r2SCAN, from the optical spectrum run on Ba3 O1 [P63/mcm] finished: Drude plasma energy ħω_p = 2.17 eV
r2SCAN, from the optical spectrum run on Ca1 N2 O2 Sc3 [R-3m] finished: Drude plasma energy ħω_p = 3.62 eV
r2SCAN, from the optical spectrum run on Bi1 Mg3 Pd4 [R-3m] finished: Drude plasma energy ħω_p = 5.00 eV
r2SCAN, from the optical spectrum run on Ca1 N4 Ti3 [P63/mmc] finished: Drude plasma energy ħω_p = 3.70 eV
r2SCAN, from the optical spectrum run on Sn5SbTe4 [I4/mmm] finished: Drude plasma energy ħω_p = 3.12 eV
r2SCAN, from the optical spectrum run on Cu3 Na1 S8 [R-3] finished: Drude plasma energy ħω_p = 3.07 eV
r2SCAN, from the optical spectrum run on Bi2 La2 O7 [Fd-3m] finished: Drude plasma energy ħω_p = 1.65 eV
r2SCAN, from the optical spectrum run on thorium disilicide [P6/mmm] finished: Drude plasma energy ħω_p = 5.54 eV
PBEsol, from the optical spectrum run on N7 Sc8 [Fm-3m], wavelength: 555, thickness: 200 finished: Drude plasma energy ħω_p = 2.92 eV